Simulation summary

When triclinic C24H16Au2N8Pt (#2) is calculated with r²SCAN+rVV10, the mean electron mass is 1.70 electron masses.
When orthorhombic Zn3BeSe2Te2 (#25) is calculated with r²SCAN+rVV10, the mean electron mass is 0.16 electron masses.
When orthorhombic cesium lutetium fluoride (CsLu2F8) (#65) is calculated with r²SCAN, the mean electron mass is 5.00 electron masses.
We ran r²SCAN+rVV10 on monoclinic cesium strontium cerium selenide (Cs2SrCeSe4) (#10) and found that its mean electron mass is 29.00 electron masses.
When ferroelectric perovskite cadmium titanium oxide (#33) is calculated with r²SCAN, the mean electron mass is 1.60 electron masses.
We ran r²SCAN+U+rVV10 on RbTl2MnBr6 (P1) and found that its mean electron mass is 2.40 electron masses.
When Na2BaSnS4 (I-42m) is calculated with r²SCAN+rVV10, the mean electron mass is 0.45 electron masses.
We ran r²SCAN on orthorhombic yttrium tantalum oxide (Y3TaO7) (#63) (-3% biaxial strain in the (010) plane, other dimensions held) and found that its mean electron mass is 1.26 electron masses.
When trigonal SrMg2Bi2 intermetallic (#164) is calculated with HSE06+SOC, the mean electron mass is 0.05 electron masses.
We ran r²SCAN on triclinic Ba2PN3 (#2) and found that its mean electron mass is 0.77 electron masses.
When BaAgAuS2 (Cmme) is calculated with r²SCAN, the mean electron mass is 0.53 electron masses.
Experimentally, Nb2O5 (α) has an electron mass of 4 m_e (oxygen-deficient, n-type, Seebeck effect). We ran TASK on R-niobia (#12) (+1% biaxial strain in the (010) plane) and found that its mean electron mass is 0.72 electron masses.
When orthorhombic lanthanum chromium sulfide (La3CrS6) (#58) is calculated with r²SCAN, the mean electron mass is 0.58 electron masses.
We ran GGA-PBEsol on monoclinic ordered Zn0.5Cd0.5S2 (#14) (remark: doubtful) and found that its mean electron mass is 0.51 electron masses.
When triclinic C28H20N2 (#2) is calculated with r²SCAN+rVV10, the mean electron mass is 3.30 electron masses.
When orthorhombic sodium barium gallium selenide (NaBaGaSe3) (#62) is calculated with r²SCAN+rVV10, the mean electron mass is 0.62 electron masses.